Calculated properties

SrLa2As3 (P-3m1)
functional: r²SCAN+rVV10
interband ε2 (3 eV): 5.6
interband ε2 (5 eV): 7.1

Cd2ZnSe3 (Cc, #9)
functional: r²SCAN+rVV10
shear modulus: 18 GPa
Young's modulus: 50 GPa

RuIr (I41/amd), (110) surface, 9.4 Å film
functional: DFT-r2SCAN
density of states within about 0.2 eV of the Fermi level: 1.242 states/eV per atom

NbVMo4 (P4/mmm)
functional: DFT-r2SCAN
absorption of a small sphere in water (400 to 700 nm): 10 μm²/μm³
absorption of a small sphere in water (700 to 1350 nm): 3.8 μm²/μm³